Computed values

[r2SCAN meta-GGA] CaFeNiSi2 (#119), (100) surface plane, 9.7 Å film (remark: doubtful): workfunction = 3.97 eV
[r2SCAN meta-GGA] Lu2CoAl3 (#194), (10-11) surface plane, outermost layer a half-occupied layer of Co, subsurface Al: workfunction = 3.57 eV
[r2SCAN meta-GGA] γ2-CoZn13, (100) surface plane, outermost layer Zn, subsurface 2 Zn: workfunction = 4.30 eV
[r2SCAN meta-GGA] Ti2NiIr (#225), (100) surface plane, outermost layer a half-occupied layer of Ti, subsurface NiIr: workfunction = 3.08 eV
[r2SCAN meta-GGA] BaRh2GaAs (#107), (100) surface plane, 6.3 Å film: workfunction = 3.70 eV
[r2SCAN meta-GGA] Ba6In5N (#167), (0001) surface plane, outermost layer a half-occupied layer of N, subsurface In: workfunction = 2.67 eV
[r2SCAN+rVV10] Cs2Mo3As3 (#187), (10-10) surface plane, outermost layer Cs, subsurface As: workfunction = 3.19 eV
[r2SCAN meta-GGA] NiZnSb (#216), (100) surface plane, outermost layer ZnSb, subsurface Ni: workfunction = 4.47 eV
[r2SCAN meta-GGA] Ba2MgIn6 (#164), (0001) surface plane, outermost layer Ba, subsurface 3 In: workfunction = 2.28 eV
[DFT (PBEsol)] TaCu, (101) film, about 10 Å thick ({221} on the underlying cubic axes): workfunction = 4.65 eV
[r2SCAN meta-GGA] YRu4B4 (#142), (110) surface plane, outermost layer Y, subsurface RuB: workfunction = 3.58 eV
[r2SCAN meta-GGA] AuAg3In8 (#221), (111) surface plane, 3.8 Å film: workfunction = 4.23 eV
[r2SCAN+rVV10] Ba2Pt (#166), (0001) surface plane, outermost layer Ba, subsurface Pt: workfunction = 2.62 eV
[r2SCAN meta-GGA] Sm3Tl5 (#63), (001) surface plane, outermost layer SmTl3, subsurface Tl: workfunction = 3.68 eV
[r2SCAN meta-GGA] NiAs-type TiAs (P63/mmc), (10-11) surface, ending in Ti over As: workfunction = 3.08 eV
[r2SCAN meta-GGA] La2Sc2Sn2O (#139), (101) surface plane, outermost layer ScO, subsurface La: workfunction = 2.47 eV